Computed values

monoclinic BrS₄Sb₂Sc (C2/m); r2SCAN+rVV10; calculated minimum vertical band gap in the presence of SOC: 1.82 eV
orthorhombic AsCa₄NTe (Cmcm); PET-OMat-S (machine-learned potential); softest optical mode frequency at q = 0 (negative if unstable): 33.31 cm-1